Computed values

hafnium carbide (Hf₃C₂) (R-3m)
functional: r²SCAN
field gradient Vzz (C): 0.41 ×10²¹ V/m²
field gradient's asymmetry (C): 0.00

potassium strontium copper fluoride (K₂SrCu₃F₁₂) (R-3m)
functional: r²SCAN
field gradient Vzz (K): -0.55 ×10²¹ V/m²
field gradient's asymmetry (K): 0.41
quadrupole coupling size (K): 0.798 MHz
highest NQR line (K): 0.410 MHz
field gradient Vzz (Sr): 8.58 ×10²¹ V/m²
field gradient's asymmetry (Sr): 0.15

Y4PdPt5 (C2/m)
functional: r²SCAN
field gradient Vzz (Pd): 8.25 ×10²¹ V/m²
field gradient's asymmetry (Pd): 0.70
quadrupole coupling size (Pd): 132 MHz
highest NQR line (Pd): 36.6 MHz

SrPd4Zn8 (I4/mmm)
functional: r²SCAN
field gradient Vzz (Sr): 4.70 ×10²¹ V/m²
field gradient's asymmetry (Sr): 0.00
quadrupole coupling size (Sr): 34.6 MHz
highest NQR line (Sr): 5.77 MHz
field gradient Vzz (Pd): -7.91 ×10²¹ V/m²
field gradient's asymmetry (Pd): 0.31

LaNi5Cu7 (Imm2)
functional: r²SCAN
field gradient Vzz (La): 0.94 ×10²¹ V/m²
field gradient's asymmetry (La): 0.28
quadrupole coupling size (La): 4.70 MHz
highest NQR line (La): 0.999 MHz

scandium zirconium arsenide (ScZrAs₂) (P4/mmm)
functional: r²SCAN
field gradient Vzz (Sc): 0.04 ×10²¹ V/m²
field gradient's asymmetry (Sc): 0.00
quadrupole coupling size (Sc): 0.237 MHz
highest NQR line (Sc): 0.051 MHz
field gradient Vzz (Zr): -1.05 ×10²¹ V/m²
field gradient's asymmetry (Zr): 0.00

francium plutonium oxide (Fr₄PuO₅) (I4)
functional: r2SCAN+U
field gradient Vzz (Fr): -28.0 ×10²¹ V/m²
field gradient's asymmetry (Fr): 0.78

MnPaP₂N₆ (C2/c)
functional: r²SCAN
field gradient Vzz (Mn): 2.62 ×10²¹ V/m²
field gradient's asymmetry (Mn): 0.33
quadrupole coupling size (Mn): 20.9 MHz
highest NQR line (Mn): 6.15 MHz
field gradient Vzz (P): -3.79 ×10²¹ V/m²
field gradient's asymmetry (P): 0.46

cesium hydride (CsH) (Cmcm)
functional: r2SCAN+rVV10
field gradient Vzz (Cs): -4.03 ×10²¹ V/m²
field gradient's asymmetry (Cs): 0.80
quadrupole coupling size (Cs): 0.335 MHz
highest NQR line (Cs): 0.067 MHz
field gradient Vzz (H): 0.014 ×10²¹ V/m²
field gradient's asymmetry (H): 0.82

Mg2SeS (I-42d)
functional: r²SCAN
field gradient Vzz (Mg): -0.30 ×10²¹ V/m²
field gradient's asymmetry (Mg): 0.89
quadrupole coupling size (Mg): 1.45 MHz
highest NQR line (Mg): 0.391 MHz
field gradient Vzz (Se): -1.19 ×10²¹ V/m²
field gradient's asymmetry (Se): 0.00

intermetallic V₃WRu₂ (P4/mmm)
functional: r²SCAN
field gradient Vzz (W): 15.9 ×10²¹ V/m²
field gradient's asymmetry (W): 0.00
field gradient Vzz (Ru): -2.60 ×10²¹ V/m²
field gradient's asymmetry (Ru): 0.00
quadrupole coupling size (Ru): 29.0 MHz
highest NQR line (Ru): 8.69 MHz

potassium strontium manganese fluoride (K₂SrMnF₆) (P2₁/c)
functional: r2SCAN+U
field gradient Vzz (K): -1.27 ×10²¹ V/m²
field gradient's asymmetry (K): 0.31
quadrupole coupling size (K): 1.85 MHz
highest NQR line (K): 0.942 MHz
field gradient Vzz (Sr): 1.35 ×10²¹ V/m²
field gradient's asymmetry (Sr): 0.37

intermetallic La₃Cu₂Zn (P4/mmm)
functional: r²SCAN
field gradient Vzz (Cu): -0.09 ×10²¹ V/m²
field gradient's asymmetry (Cu): 0.00
quadrupole coupling size (Cu): 0.504 MHz
highest NQR line (Cu): 0.252 MHz
field gradient Vzz (Zn): 0.04 ×10²¹ V/m²

Ba2Ni5Si4 (C2/m)
functional: r²SCAN
field gradient Vzz (Ba): -8.56 ×10²¹ V/m²
field gradient's asymmetry (Ba): 0.66
quadrupole coupling size (Ba): 48.9 MHz
highest NQR line (Ba): 26.1 MHz

intermetallic Nb₂Fe₃Ir (P6₃/mmc)
functional: r²SCAN
field gradient Vzz (Nb): 2.37 ×10²¹ V/m²
field gradient's asymmetry (Nb): 0.00
quadrupole coupling size (Nb): 18.4 MHz
highest NQR line (Nb): 3.06 MHz
field gradient Vzz (Fe): 3.77 ×10²¹ V/m²
field gradient's asymmetry (Fe): 0.56

SrIrAl4Si2 (P4/mmm)
functional: r²SCAN
field gradient Vzz (Sr): 3.31 ×10²¹ V/m²
field gradient's asymmetry (Sr): 0.00
quadrupole coupling size (Sr): 24.4 MHz
highest NQR line (Sr): 4.07 MHz
field gradient Vzz (Al): 2.88 ×10²¹ V/m²
field gradient's asymmetry (Al): 0.83